Calculated properties

r²SCAN+U, at 0 K, by one route predicts that LiNbO3-type FeScO3 in R3c has a spontaneous electric polarisation (P_s) of 101.5 μC cm⁻².

r²SCAN, at 0 K, by one route predicts that rhombohedral tetraaluminium tricarbide has a spontaneous electric polarisation (P_s) of 0.0 μC cm⁻².

r²SCAN+rVV10, at 0 K, by one route predicts that ZrRb2Te2Se in Cmc21 has a spontaneous electric polarisation (P_s) of 7.5 μC cm⁻².

r²SCAN+rVV10, at 0 K, by one route gives H5O2F in P21 a spontaneous electric polarisation (P_s) of 32.9 μC cm⁻².

r²SCAN+rVV10, at 0 K, by one route predicts that InO(OH) (indium oxide hydroxide) in Pmn21 has a spontaneous electric polarisation (P_s) of 13.9 μC cm⁻².